Computed values

At the r2SCAN level, Y3Zn4Al7 (space group C2/m) shows a shortest Zn–Al distance of 2.50 angstrom and a shortest Y–Zn distance of 3.04 angstrom.
According to r²SCAN+rVV10, monoclinic Au2Bi3 (space group No. 11) has a shortest Au–Bi distance of 2.81 angstrom.